Calculated properties

We ran r2SCAN+rVV10 with HSE06 band edges on a bilayer with MoTeS on top of Mo<sub>0.25</sub>W<sub>0.75</sub>S<sub>2</sub> (remark: this method failed a lab check: barrier for holes) and found that its hole barrier from Mo<sub>0.25</sub>W<sub>0.75</sub>S<sub>2</sub> into MoTeS is 0.237 eV.